Calculated properties

C14 Os2Y was studied in PBE+D3, where its total magnetic moment per formula unit equals 0.00 μB.